Calculations on Mn₂Fe₇ [P3̄m1, #164] with DFT-r2SCAN yield a colour CIELAB (L*) of 74, a colour CIELAB (a*) of 0.00, a colour CIELAB (b*) of 2 and a colour CIELAB (C*) of 2. With r2SCAN+rVV10, we obtain for germanium-selenium-sulfur glass (20 at.% Ge, 48 at.% Se and 32 at.% S) (remark: a learned potential made the glass) a density of 3.554 g/cm³, a Young's modulus of 12.023 GPa, a mean coordination of 2.404, a mean bond length of 2.298 Å and a formation energy of -0.109 eV/atom. Calculations on holes in Ag2IF·H2O [P21] with r2SCAN + SOC yield a Seebeck coefficient at 300 K (doping 1e+18 per cm³) of 536 μV/K, a Seebeck coefficient at 300 K (doping 1e+19 per cm³) of 340 μV/K, a Seebeck coefficient at 300 K (doping 1e+20 per cm³) of 160 μV/K and a Seebeck coefficient at 300 K (doping 1e+21 per cm³) of 33 μV/K. With DFT-r2SCAN, we obtain for Ac₃MnAlS₇ [P6₃, #173] a largest spin moment within a sphere of 4.30 μB, a mean spin splitting in the top 1 eV of filled states of 0.014 eV, a mean spin splitting in the bottom 1 eV of empty states of 0.014 eV and a best other order less best altermagnet of 0.1 meV per magnetic atom. Calculations on Be₂Sn₂PAs₃ [C2, #5] (+3% biaxial strain parallel to (001)) with DFT-r2SCAN yield an energy relative to the unstrained cell of 16.58 meV/atom and a mean in-plane stress, positive in tension of 3.936 GPa. With DFT-r2SCAN, we obtain for W₃Ru₃Ir₂ [Pmmm, #47] a resistivity times mean free path along worst axis of 11.7 ×10⁻¹⁶ Ω m². Calculations on ordered CdTe₀.₈S₀.₂ [R3m, #160] with phonons at Γ and the response to a field (r2SCAN) yield a static permittivity, as AMSET was given it of 11.0 and a polar phonon's effective energy of 22 meV. Calculations on La₃Sn [I4/mmm, #139] with DFT-r2SCAN yield a permittivity at 633 nm (ε1) of -6.1 and a permittivity at 633 nm (ε2) of 18.